DFT results

Pd13Zn3 (space group I4/mmm), (102) surface by r2SCAN meta-GGA (remark: on (102), with the saddle 0.76 eV below the gas) → ΔE‡_diss from H2S(g) (r²SCAN) 0.00 eV